DFT results

With DFT-r2SCAN, we obtain for TaNi2Ga/4H-SiC(0001) an interfacial energy σ of 1.60 J/m2.
With DFT-r2SCAN, we obtain for Ca3TeO6 (P21/c) (at 300 K) a wavenumber below which vibrational modes carry 50% of the heat current of 64 cm⁻¹ and a wavenumber below which vibrational modes carry 90% of the heat current of 212 cm⁻¹.